DFT results

LuScO2 (space group R-3m, #166) was studied in r²SCAN, where its plasmonic quality factor −ε1/ε2 at 633 nm equals 0.35, its total solar absorptance of an opaque surface equals 59 %, its bandwidth of hyperbolic dispersion equals 0.82 eV and its average interband ε₂ between 800 and 2500 nm equals 13.